Computed values

When CeLiTe2 (R-3m) is calculated with r2SCAN+rVV10, the volume of the conventional unit cell (hexagonal axes) is 369.2 Å³ and the number of formula units Z is 3.

We ran DFT (r2SCAN) on TaRhBa2O6 (Fm-3m) and found that its volume of the unit cell is 531.6 Å³ and its number of formula units Z is 4.

We ran DFT (r2SCAN) on Zr3La2Na (P-3m1) and found that its volume of the unit cell is 172.0 Å³, its number of formula units Z is 1 and its volume per atom is 28.66 Å³.

We ran r2SCAN+rVV10+SOC on TaAg3Al2 (P63/mmc) and found that its unit-cell volume (Z = 2) is 199.2 Å³ and its volume per atom is 16.60 Å³.

We ran DFT (r2SCAN) on Tm2O2Se (P-3m1) and found that its cell volume (5 atoms) is 81.70 Å³.

We ran r2SCAN+rVV10 on HfLu2N3Br (R-3m) and found that its cell volume (hexagonal axes) is 648.9 Å³ and its number of formula units Z is 6.

When wurtzite boron phosphide (P63mc) is calculated with DFT (PBE), the cell volume is 47.07 Å³, the number of atoms in the cell is 4 and the volume per atom is 11.77 Å³.

We ran PET-OMat-S (machine-learned potential) on ZrHf3N4 (C2/m) and found that its unit cell volume is 188.4 Å³ and its number of formula units Z is 2.

When β-tin nitride is calculated with PBE+D3(BJ), the unit-cell volume (Z = 2) is 241.0 Å³.

When SrRuO3 (I4/mcm) is calculated with DFT (PBE), the cell volume V is 247.9 Å³ and the number of atoms in the cell is 20.

We ran DFT (PBE) on In2NP (P3m1) and found that its cell volume is 84.07 Å³, its number of formula units Z is 1 and its volume per atom is 21.02 Å³.

We ran DFT (PBE) on AlGaP2 (P-4m2) and found that its unit cell volume is 84.47 Å³, its number of atoms in the cell is 4 and its volume per atom is 21.12 Å³.

When Cd2Zn2HfSrSb4 (P2/m) is calculated with DFT (PBEsol), the unit cell volume (Z = 1) is 246.9 Å³.

We ran TM on AlB4As5 (R3m) and found that its unit-cell volume (hexagonal axes) is 452.6 Å³, its number of atoms in the cell is 30 and its volume per atom is 15.09 Å³.

We ran optB88-vdW on CrLiNaO4 (Cmcm) and found that its cell volume V is 355.3 Å³ and its number of formula units Z is 4.

We ran hybrid DFT (HSE06) on ZnNiCo2Sc4 (R-3m) and found that its conventional cell volume (hexagonal axes) is 382.9 Å³ and its number of atoms in the cell is 24.

When Na2Mg3Pb2 (R-3m) is calculated with DFT (r2SCAN), the unit cell volume (hexagonal axes, Z = 3) is 561.8 Å³.

When AlHfC2 (P4/mmm) is calculated with r2SCAN+SOC, the volume of the unit cell (4 atoms) is 45.56 Å³ and the volume per atom is 11.39 Å³.

When cubic perovskite strontium nickelate is calculated with HSE12s (remark: doubtful), the cell volume V (Z = 1) is 56.04 Å³ and the volume per atom is 11.21 Å³.

We ran PET-OMat-S (machine-learned potential) on W4GeSi7 (Pm) and found that its cell volume is 166.6 Å³, its number of formula units Z is 1 and its volume per atom is 13.88 Å³.

We ran rSCAN on Al4AgCoRu2 (R-3m) and found that its unit cell volume (hexagonal axes) is 319.1 Å³, its number of atoms in the cell is 24 and its volume per atom is 13.29 Å³.

When CsLiB2C14 (P2/m) is calculated with DFT (r2SCAN), the conventional cell volume is 217.1 Å³ and the number of atoms in the cell is 18.

When silver iodide (Cmme) is calculated with PET-OMAD-S+D3(BJ) (machine-learned potential) (remark: doubtful: it relaxed to a cell whose proportions differ from the given one's by over 8%), the unit cell volume (Z = 4) is 235.0 Å³.

When ZrGe3 (Cmcm) is calculated with hybrid DFT (HSE06), the unit cell volume is 290.9 Å³ and the number of formula units Z is 4.

When MgZn3O4 (Pm-3m) is calculated with RPBE, the cell volume is 82.85 Å³ and the number of atoms in the cell is 8.

When Zr3HfSe8 (I-42m) is calculated with SevenNet-0+D3(BJ) (machine-learned potential), the volume of the unit cell is 554.6 Å³ and the number of atoms in the cell is 24.

We ran DFT (r2SCAN) on Ga2La8Si (C2/m) and found that its unit cell volume (22 atoms) is 671.0 Å³.

When Sr3Pb2Mn5O15 (R-3) is calculated with r2SCAN+U, the conventional cell volume (hexagonal axes, 150 atoms) is 2074 Å³ and the volume per atom is 13.83 Å³.

When diamond cubic Si (Fd-3m) is calculated with DFT (r2SCAN), the volume of the unit cell is 161.0 Å³ and the number of atoms in the cell is 8.

We ran hybrid DFT (HSE06) on Cd2HgC3N6 (C2/m) and found that its unit cell volume is 328.4 Å³ and its number of formula units Z is 2.

When VAgRb2S4 (Fddd) is calculated with rev-vdW-DF2, the volume of the conventional unit cell is 1759 Å³, the number of atoms in the cell is 64 and the volume per atom is 27.49 Å³.

When Rh3Pt (Pmm2) is calculated with r2SCAN+SOC, the unit cell volume (Z = 1) is 56.75 Å³.